Computed values

formula & space group & functional & result \\
\hline
Ti5CoSb2 & I4/mcm & DFT (r2SCAN) & ω$_p$,mid/ω$_p$,max (principal values) 0.72; solar-weighted absorptance of a planar surface 45 %; visible light transmission (VLT) at 10 nm film thickness 23 %; plasmonic quality factor −ε$_1$/ε$_2$ at 633 nm 0.00; R(633 nm) 53 %; polarised reflectance contrast ΔR at 633 nm 6 points \\
Pd$_2$InTe & P$\bar{6}$m2 & DFT (r2SCAN) & ω$_p$,mid/ω$_p$,max (principal values) 1; solar-weighted absorptance of a planar surface 43 %; visible light transmission (VLT) at 10 nm film thickness 21 %; plasmonic quality factor −ε$_1$/ε$_2$ at 633 nm 0.00; R(633 nm) 54 %; polarised reflectance contrast ΔR at 633 nm 10 points \\
ordered PdIn$_{0.5}$Al$_{0.5}$ & P4/mmm & DFT (r2SCAN) & ω$_p$,mid/ω$_p$,max (principal values) 1; solar-weighted absorptance of a planar surface 32 %; visible light transmission (VLT) at 200 nm film thickness 0.00 %; plasmonic quality factor −ε$_1$/ε$_2$ at 555 nm 0.00; R(555 nm) 43 %; polarised reflectance contrast ΔR at 555 nm 15 points \\
Y$_{15}$Bi$_4$Mg$_5$AsSe$_{15}$ & R$\bar{3}$m & r2SCAN+rVV10 & ω$_p$,mid/ω$_p$,max (principal values) 1; solar-weighted absorptance of a planar surface 58 %; visible light transmission (VLT) at 200 nm film thickness 6 %; plasmonic quality factor −ε$_1$/ε$_2$ at 555 nm 0.00; R(555 nm) 12 %; polarised reflectance contrast ΔR at 555 nm 1 points \\
Heusler TmAg2In & - & DFT (r2SCAN) & ω$_p$,mid/ω$_p$,max (principal values) 1; solar-weighted absorptance of a planar surface 42 %; visible light transmission (VLT) at 10 nm film thickness 23 %; plasmonic quality factor −ε$_1$/ε$_2$ at 350 nm 0.00; R(350 nm) 41 %; polarised reflectance contrast ΔR at 350 nm 0 points \\
SnBi$_8$Se & Imm2 & r2SCAN+rVV10 & ω$_p$,mid/ω$_p$,max (principal values) 0.42; solar-weighted absorptance of a planar surface 26 %; visible light transmission (VLT) at 10 nm film thickness 12 %; plasmonic quality factor −ε$_1$/ε$_2$ at 633 nm 0.56; R(633 nm) 77 %; polarised reflectance contrast ΔR at 633 nm 12 points \\